Calculated properties

Pd4Al3Ge [R3] by MACE-MPA-0 (machine-learned potential) → volume of the conventional unit cell (hexagonal axes, Z = 3) 354.7 Å³
RuCrNbTa [P4mm] by r2SCAN meta-GGA → volume of the conventional unit cell (4 atoms) 60.66 Å³
HgCdCu₄Cl₈ [Amm2] by DFT-LDA → volume of the conventional unit cell 580.3 Å³, number of formula units Z 2
AlGa₂N₃ [P3m1] by DFT (PBE) → volume of the conventional unit cell 70.10 Å³, number of atoms in the cell 6
CuSnO₂ [P4mm] by r2SCAN+D3(BJ) → volume of the conventional unit cell 63.82 Å³, number of atoms in the cell 4, volume per atom 15.96 Å³
GaAlCr₄ [P4/nmm] by DFT (PBEsol) → volume of the conventional unit cell (12 atoms) 145.7 Å³
LaC₂ [Fm3̄m] by r2SCAN meta-GGA → volume of the conventional unit cell 215.3 Å³, number of formula units Z 4
PtLa₂Si₂ [Cmcm] by r2SCAN meta-GGA → volume of the conventional unit cell (Z = 4) 476.6 Å³
W3Ta7 [C2/m] by DFT (PBEsol) → volume of the conventional unit cell 339.4 Å³, number of atoms in the cell 20
TaCs₂SI₅ [I4mm] by optB88-vdW → volume of the conventional unit cell 744.5 Å³, number of formula units Z 2
TaTiCrO₆ [P4₂nm] by r2SCAN meta-GGA → volume of the conventional unit cell (18 atoms) 192.4 Å³, volume per atom 10.69 Å³
AlAu₂MgCa [I4̄m2] by DFT (PBEsol) → volume of the conventional unit cell (Z = 2) 208.4 Å³
Lu₂BaO₄ [Fd3̄m] by r2SCAN meta-GGA → volume of the conventional unit cell (56 atoms) 937.6 Å³, volume per atom 16.74 Å³
iseite (Mo₃Mn₂O₈) by r2SCAN0 → volume of the conventional unit cell 293.8 Å³, number of formula units Z 2
Co₂Fe [P3̄m1] by MEAM (force field) → volume of the conventional unit cell (3 atoms) 34.10 Å³
CdZn₃O₂S₂ [C2] by r2SCAN meta-GGA → volume of the conventional unit cell 261.2 Å³, number of formula units Z 2
InIrNi [C2/m] by r2SCAN meta-GGA → volume of the conventional unit cell (12 atoms) 178.7 Å³
CdAs₂ [I4₁22] by PET-MAD-S 1.6 (machine-learned potential) → volume of the conventional unit cell (Z = 4) 306.8 Å³
Al₂ScLuO₆ [Fm3̄m] by DFT (PBEsol) → volume of the conventional unit cell 381.1 Å³, number of formula units Z 4, volume per atom 9.529 Å³
Al₂S₂IBr [P1] by r2SCAN+D3(BJ) → volume of the conventional unit cell 170.6 Å³, number of atoms in the cell 6, volume per atom 28.43 Å³
zincblende ZnSe by PET-OMat-S (machine-learned potential) → volume of the conventional unit cell 189.1 Å³, number of atoms in the cell 8, volume per atom 23.63 Å³
GaIrCa₂O₆ [C2/m] by MACE-MPA-0 (machine-learned potential) → volume of the conventional unit cell (20 atoms) 234.3 Å³
Ba6Y2Ga4O15 [P2/c] by HSE06 hybrid DFT → volume of the conventional unit cell (54 atoms) 876.4 Å³
AgRhHf₄ [P4/mmm] by r2SCAN meta-GGA → volume of the conventional unit cell 117.4 Å³, number of atoms in the cell 6
PbCdRb₂Te₄ [I4̄2m] by BLYP+D3 → volume of the conventional unit cell (Z = 2) 617.7 Å³
NbLaO₄ [P4̄m2] by r2SCAN meta-GGA → volume of the conventional unit cell 75.50 Å³, number of atoms in the cell 6
TlCsSbF₅ [Cmcm] by r2SCAN meta-GGA → volume of the conventional unit cell 655.4 Å³, number of atoms in the cell 32, volume per atom 20.48 Å³
Ta₆Hf₂SiGe₃ [C2] by OFR2 → volume of the conventional unit cell 404.5 Å³, number of formula units Z 2
YBa₃ [Fm3̄m] by DFT (PBEsol) → volume of the conventional unit cell 759.4 Å³, number of atoms in the cell 16
MgBeTe2 [Pna21] by r2SCAN+rVV10 → volume of the conventional unit cell (Z = 4) 440.8 Å³, volume per atom 27.55 Å³
BaB₆ [Pm3̄m] by r2SCAN-L → volume of the conventional unit cell (Z = 1) 77.42 Å³
Mg2HgIn2Si [Pm] by MACE-MPA-0 (machine-learned potential) → volume of the conventional unit cell (Z = 2) 275.7 Å³